Simulation summary

Calculations on Li2SrI4 (C2/m) with DFT-r2SCAN yield a formation energy of -1.8 eV per atom.
Calculations on beryllium bismuth phosphide (Be<sub>3</sub>Bi<sub>2</sub>P<sub>4</sub>) (#1) with r2SCAN+rVV10 yield a formation energy of -0.2 eV per atom.